Calculated properties

Be2CdZn2S5 (R3m), at 4 GPa by DFT-PBEsol → lowest optical phonon at the zone centre (negative if imaginary) 39.21 cm⁻¹, mean electronic relative permittivity 5.960, long-wavelength refractive index (mean over directions) 2.441, birefringence (extraordinary less ordinary index) 0.087